Calculated properties

Crystal  Symmetry  Method  Remark  Result
Sn$_{3}$CdTe$_{4}$  P4/mmm, no. 123  DFT-PBEsol  -  volume of the conventional unit cell (8 atoms) 239.8 Å³; volume per atom 29.97 Å³
vacancy-ordered double perovskite cesium hexabromohafnate  -  r2SCAN+rVV10  -  conventional cell volume (36 atoms) 1250 Å³
In2GaAlP4  P3m1  MACE-MPA-0 (machine-learned potential)  -  unit cell volume 189.8 Å³; number of atoms in the cell 8
Cu$_{2}$NiTi  F$\bar{4}$3m, no. 216  DFT-PBEsol  -  volume of the conventional unit cell (16 atoms) 193.8 Å³
Cd6Te5Se  Cm  DFT-r2SCAN  -  cell volume (Z = 2) 819.3 Å³
Nb$_{2}$ZrO$_{5}$  P2$_{1}$/c, no. 14  DFT-r2SCAN  -  cell volume 724.5 Å³; number of formula units Z 8
KCoF$_{3}$ (potassium trifluorocobaltate(II))  P4/mmm, no. 123  DFT-PBEsol  doubtful: it relaxed to a cell whose proportions differ from the given one's by over 8%  unit cell volume (Z = 1) 64.98 Å³
SnPb$_{4}$Se$_{4}$Te  R3m, no. 160  GFN1-xTB (tight binding)  -  volume of the unit cell (hexagonal axes) 777.0 Å³; number of atoms in the cell 30